Calculated properties

Calculations on substitutional Se on the In site in melt-quenched amorphous indium-gallium-zinc-oxygen (14.3 at.% In, 14.3 at.% Ga, 14.3 at.% Zn and 57.1 at.% O) with HSE06 (remark: this method failed its lab check; a learned potential made the glass; often metastable) yield a standard deviation of the (+1/0) trap level above EV among sites of 0.31 eV. With HSE06, we obtain for the point defect Cl_{i} in amorphous Ge33.33O66.67 (at.%) (remark: this method failed its lab check; a learned potential made the glass) a standard deviation of the (+1/0) trap level above EV among sites of 0.52 eV, a standard deviation of the (0/-1) trap level above EV among sites of 0.34 eV and a standard deviation of the (+1/-1) trap level above EV among sites of 0.38 eV. With HSE06, we obtain for Zn on La's site in amorphous La2Si2O7 (remark: this method failed its lab check; a learned potential made the glass; the carrier often lies away from the defect) a standard deviation of the (0/-1) trap level above EV among sites of 0.21 eV. Calculations on the point defect Zr_{Al} in amorphous Al50N50 (at.%) with HSE06 (remark: this method failed its lab check in oxides; a learned potential made the glass; the carrier often lies away from the defect) yield a standard deviation of the (+1/-1) trap level above EV among sites of 0.27 eV. Calculations on the point defect Ce_{Al} in amorphous Al40O60 (at.%) with HSE06 (remark: this method failed its lab check; a learned potential made the glass; the carrier often lies away from the defect; often metastable) yield a standard deviation of the (0/-1) trap level above EV among sites of 0.36 eV. Calculations on interstitial Li in amorphous MgAl2O4 with HSE06 (remark: this method failed its lab check; a learned potential made the glass) yield a standard deviation of the (+1/0) trap level above EV among sites of 0.33 eV. With HSE06, we obtain for Ru on Si's site in amorphous Si2N2O (remark: this method failed its lab check in oxides; a learned potential made the glass) a standard deviation of the (+1/0) trap level above EV among sites of 0.47 eV, a standard deviation of the (0/-1) trap level above EV among sites of 0.45 eV and a standard deviation of the (-1/-2) trap level above EV among sites of 0.48 eV. With HSE06, we obtain for Zr vacancy in amorphous ZrO2 (remark: this method failed its lab check; a learned potential made the glass) a standard deviation of the (-2/-3) trap level above EV among sites of 0.22 eV, a standard deviation of the (-3/-4) trap level above EV among sites of 0.27 eV and a standard deviation of the (-2/-4) trap level above EV among sites of 0.23 eV. Calculations on Ga on Si's site in amorphous Hf2Si2O5N2 with HSE06 (remark: this method failed its lab check in oxides; a learned potential made the glass) yield a standard deviation of the (-1/-3) trap level above EV among sites of 0.21 eV. Calculations on the point defect Mo_{In} in amorphous In40O60 (at.%) with HSE06 (remark: this method failed its lab check; a learned potential made the glass) yield a standard deviation of the (+3/+2) trap level above EV among sites of 0.23 eV. With HSE06, we obtain for the point defect Ag_{i} in amorphous Y40O60 (at.%) (remark: this method failed its lab check; a learned potential made the glass) a standard deviation of the (+3/+2) trap level above EV among sites of 0.15 eV, a standard deviation of the (+2/+1) trap level above EV among sites of 0.24 eV, a standard deviation of the (+1/0) trap level above EV among sites of 0.22 eV, a standard deviation of the (0/-1) trap level above EV among sites of 0.39 eV, a standard deviation of the (+3/+1) trap level above EV among sites of 0.10 eV and a standard deviation of the (+1/-1) trap level above EV among sites of 0.22 eV. With HSE06, we obtain for electrons trapped by the film itself in amorphous SiO2 (remark: this method failed its lab check; a learned potential made the glass; HSE06 spreads holes too much in silica; often metastable) a standard deviation of the (0/-1) trap level above EV among sites of 0.20 eV. With HSE06, we obtain for Ti on Al's site in amorphous HfAl2O5 (remark: this method failed its lab check; a learned potential made the glass) a standard deviation of the (+1/0) trap level above EV among sites of 0.17 eV and a standard deviation of the (0/-1) trap level above EV among sites of 0.38 eV. Calculations on the point defect Ge_{Ti} in amorphous Sr20Ti20O60 (at.%) with HSE06 (remark: this method failed its lab check; a learned potential made the glass; the carrier often lies away from the defect) yield a standard deviation of the (+1/0) trap level above EV among sites of 0.15 eV, a standard deviation of the (0/-1) trap level above EV among sites of 0.25 eV and a standard deviation of the (-1/-2) trap level above EV among sites of 0.35 eV.